DFT results

Ta6O (space group C2/m), +1.2% biaxial strain in the (001) plane; DFT-HSE06; computed electronic band gap 0.0 eV
Cd2Pb3Sn3S8 (space group Pmm2); SOGGA; computed electronic band gap 0.0 eV
Y6BiSe3S2 (space group C2/m); DFT-r2SCAN; modulus of the sulfur nuclear quadrupole coupling e²Qq/h 1.62 MHz; highest nuclear quadrupole resonance frequency of sulfur 0.808 MHz
Ca2Ge3O8 (space group C2/m), Ge_{Ca} center, under the most favorable growth conditions for the defect; r2SCAN with HSE06 band edges (remark: further charges may be stable); defect formation energy at mid-gap 1.34 eV
Hf3Nb3Sn2 (space group R32); DFT-r2SCAN; real part of the relative permittivity at 633 nm 0.48; imaginary part of the relative permittivity at 633 nm 22
ZrNbAl2 (space group Pnma); DFT-r2SCAN; average interband ε₂ between 800 and 2500 nm 37
AgCu3In4Te8 (space group P1), electrons; HSE06+SOC; largest ratio of power factor to scattering time at 300 K with a thermopower of at least 100 μV/K in magnitude 1.0 ×10¹⁰ W/(m K² s); largest ratio of power factor to scattering time at 600 K with a thermopower of at least 100 μV/K in magnitude 3.1 ×10¹⁰ W/(m K² s)
ordered Hg0.4Zn0.6S0.6Se0.4 (space group R3m); PET-MAD-S 1.6 (machine-learned potential); min. optical phonon freq. at Γ (imag. as negative) 17.69 cm^-1
Ca2AgTaO6 (space group P2_1/m), electrons; HSE06+SOC; 600 K Seebeck coefficient when doped to 1e+18 carriers per cubic centimeter -660 uV/K; 600 K Seebeck coefficient when doped to 1e+19 carriers per cubic centimeter -463 uV/K; 600 K Seebeck coefficient when doped to 1e+20 carriers per cubic centimeter -270 uV/K; 600 K Seebeck coefficient when doped to 1e+21 carriers per cubic centimeter -110 uV/K
BaCu2P2S6 (space group P-1); DFT-r2SCAN; bulk modulus B 38 GPa
BaVN2 (space group Cmce); DFT-r2SCAN; me*[100] 1.4 mₑ; electron effective mass along c 3.6 mₑ; effective mass of electrons along the crystallographic b axis 6.9 mₑ
HfWSiGe (space group P2_1/m); DFT-PBEsol; computed electronic band gap 0.0 eV
TiFe4Al (space group F-43m); DFT-r2SCAN; on-site magnetic moment m_Ti -1.13 Bohr magnetons; on-site magnetic moment m_Fe 2.28 Bohr magnetons; on-site magnetic moment m_Al -0.14 Bohr magnetons
Ti4RhCo(101) surface (space group P4/mmm), 11.4 Å thick; r2SCAN+rVV10 (remark: doubtful: it includes the strain energy of another functional's geometry); surface energy per unit area 2.7 J/m²
Li2YBiS4 (space group P2/m); r2SCAN shifted to the HSE06 gap; n(0) 2.66; high-frequency relative permittivity 7.09; optical constant n at 589 nm 2.88; long-wavelength Δn 0.128; birefringence at a wavelength of 589 nm 0.165; νd 9.8
SrRhBi (space group P2_1/m); r2SCAN+rVV10; g(EF) 0.43 per eV per atom